When distrontium silicate (I4/mmm) is calculated with PBEsol, the unit cell volume (14 atoms) is 167.0 Å³. When Mg2CuAl (P6_3/mmc) is calculated with r2SCAN, the cell volume V is 138.6 Å³, the number of atoms in the cell is 8 and the volume per atom is 17.33 Å³. When ordered Cs1.5Rb0.5LiInBr6 (R3m) is calculated with r2SCAN, the conventional cell volume (hexagonal axes, 60 atoms) is 1976 Å³. We ran WC on Ca2CdO3 (Immm) and found that its unit-cell volume is 169.9 Å³ and its number of atoms in the cell is 12. We ran HSE03 on ordered Sr2.5Ca0.5Ag2Zn (C2/m) and found that its cell volume (24 atoms) is 724.0 Å³. When Sn3Si7 (Imm2) is calculated with HSE06, the unit cell volume is 480.1 Å³ and the number of formula units Z is 2. When Sr3Ga (P4/mmm) is calculated with LDA, the unit cell volume (Z = 1) is 146.3 Å³. When Ir2SiO7 (P2) is calculated with r2SCAN+rVV10, the unit cell volume is 912.8 Å³ and the number of atoms in the cell is 80. We ran PET-MAD-S 1.6 (machine-learned potential) on Cs2LaYZn2Te6 (C2/m) and found that its cell volume (Z = 2) is 911.8 Å³ and its volume per atom is 37.99 Å³. We ran r2SCAN on CuAgAu2 (P4/mmm) and found that its unit cell volume (4 atoms) is 63.80 Å³. When SrP (P-6m2) is calculated with r2SCAN, the cell volume V is 115.3 Å³ and the number of atoms in the cell is 4. We ran r2SCAN on Ni9Pt (I4/mmm) and found that its volume of the unit cell is 231.4 Å³ and its number of atoms in the cell is 20.